Formula; Symmetry; Functional; R at λ = 450 nm [%]; R at λ = 550 nm [%]; R at λ = 633 nm [%]; R at λ = 650 nm [%]
BiGeTe3; P21/m; r2SCAN+rVV10; 63; 60; 53; 51